Computed values

rock-salt LaN (space group Fm-3m) was studied in BEEF-vdW, where its cell volume (8 atoms) equals 151.1 Å³.

Within PBEsol, AcAgPH (space group P4/nmm) is found to have a cell volume (8 atoms) of 144.9 Å³.

Within PET-OMAD-S (machine-learned potential), Ag₁₃Mg₃ (space group P4mm) is found to have a cell volume of 269.4 Å³ and a number of atoms in the cell of 16.

baddeleyite TiO₂ was studied in PBE, where its cell volume (Z = 4) equals 119.6 Å³.

Within PBEsol, WLuN₃ (space group P2₁/m) is found to have a cell volume of 145.9 Å³, a number of formula units Z of 2 and a volume per atom of 14.59 Å³.

CrVO4-type VPO₄ was studied in r2SCAN+U+rVV10, where its cell volume (24 atoms) equals 254.6 Å³.

Be₂Sc₃Si₄ (space group C2/m) was studied in r2SCAN, where its cell volume equals 278.3 Å³ and its number of atoms in the cell equals 18.

Co₃Mn₈Nb (space group P3m1) was studied in PBEsol, where its cell volume equals 133.7 Å³ and its number of atoms in the cell equals 12.

Ga₃AlO₄F₄ (space group P3m1) was studied in rVV10, where its cell volume equals 141.5 Å³ and its number of atoms in the cell equals 12.

Within PBEsol, Co₉Zr₂Hf (space group R3̄m) is found to have a cell volume (hexagonal axes, Z = 3) of 448.7 Å³.

Ti2MoPt (space group P4/mmm) was studied in optB88-vdW, where its cell volume equals 63.11 Å³ and its number of atoms in the cell equals 4.

AgZnSr₈ (space group Cmmm) was studied in PET-OMat-S (machine-learned potential), where its cell volume (Z = 2) equals 890.2 Å³.